Task: estimate the PBEsol result for Si substituting for Al (site 2 of 5) in Al5Ga3N7P [P3m1] (1 of 15 replaced) (remark: doubtful).
Answer: total spin magnetic moment of the cell 0.440 Bohr magnetons and maximum spin magnetic moment on a single atom 0.013 Bohr magnetons

Task: estimate the r2SCAN+rVV10 result for amorphous SiO2–Al2O3–B2O3 (72.6 mol% SiO2, 24.2 mol% Al2O3, 3.2 mol% B2O3) (remark: a learned potential made the glass).
Answer: Cahill minimum lattice thermal conductivity at 300 K 1.1 W m⁻¹ K⁻¹, Cahill-Pohl minimum thermal conductivity at high temperature 1.3 W m⁻¹ K⁻¹, speed of sound (longitudinal) 6.11 km/s and transverse sound velocity vt 3.53 km/s

Task: estimate the r2SCAN+rVV10 result for NaCs2SbS4 [Fddd].
Answer: average QTAIM charge of Cs 0.84 e, average QTAIM charge of Na 0.83 e, average QTAIM charge of Sb 1.59 e and average QTAIM charge of S -1.02 e

Task: estimate the PBEsol result for LiNbO3-type TaLiO3 (biaxial ε∥ = +3%, (0001) plane).
Answer: wavenumber of the lowest-lying optical phonon at the Brillouin zone centre (negative if imaginary) 127.2 cm⁻¹

Q: What does r2SCAN give for Mn substituting for Ni (site 3 of 4) in Bi3In3Ni4 [Pm] (Mn doping level: 12.5%)?
A: The mean density of states in a window of roughly ±0.4 eV centred on EF is 0.554 states/eV per atom, the spin polarisation near the Fermi level is -5.93 %, the total spin magnetic moment of the cell is 3.869 Bohr magnetons and the maximum spin magnetic moment on a single atom is 3.790 Bohr magnetons.

Task: estimate the r2SCAN with spin–orbit coupling result for mobile holes (h⁺) in Rh2Se3 [Pbcn] (remark: The undoped crystal's own electrons and holes change the coefficient by 10 μV/K or more up to 10²⁰ per cm³ at 300 K, up to 10²⁰ at 600 K and up to 10²¹ at 900 K, and the second set's often at heavier doping and lower temperature too. Those values, of which some even have their sign reversed, hang on the overlap, and on giving electrons and holes the same relaxation time. r2SCAN can close a real gap. HSE06 gives these bands a gap of 0.20 eV).
Answer: thermopower S with 1e+18 carriers/cm³ at 600 K -8 μV K⁻¹, thermopower S with 1e+19 carriers/cm³ at 600 K -6 μV K⁻¹, thermopower S with 1e+20 carriers/cm³ at 600 K 16 μV K⁻¹ and thermopower S with 1e+21 carriers/cm³ at 600 K 90 μV K⁻¹

Q: What does r2SCAN give for Pd9VSc2 [P4/mmm]?
A: The C11 is 231 GPa, the C12 is 136 GPa, the C13 is 134 GPa, the C33 is 233 GPa, the C44 is 97.3 GPa and the C66 is 99.5 GPa.

Task: estimate the PBEsol result for Si4C3Ge [Pmm2] (+2% biaxial strain in the (001) plane).
Answer: wavenumber of the lowest-lying optical phonon at the Brillouin zone centre (negative if imaginary) 139.3 cm⁻¹